First-principles data

monoclinic InGaZnO₄ (P2/m, no. 10), F_O-Sn_In complex, an ordered alloy by DFT-r2SCAN -> binding energy Eb (F_O¹⁺ + Sn_In¹⁺ -> (F_O–Sn_In)²⁺, > 0 is attractive) -0.56 eV
monoclinic RuBi₄Br₂ (C2/m, no. 12) by r²SCAN+SOC -> bandgap (r2SCAN, SOC included) 0.63 eV